Simulation summary

| crystal | symmetry | system | theory | remark | compression modulus [GPa] |
|---|---|---|---|---|---|
| monoclinic VPtGe | #11 | - | r2SCAN | - | 169 |
| tetragonal ordered Cr<sub>2</sub>As<sub>0.5</sub>P<sub>0.5</sub> | #129 | 2/2 superlattice | PBEsol | not the ground state | 162 |
| orthorhombic Hf<sub>2</sub>PdPt | #38 | - | r2SCAN | - | 175 |
| tetragonal Pt<sub>2</sub>FeGa | #139 | - | r2SCAN | - | 210 |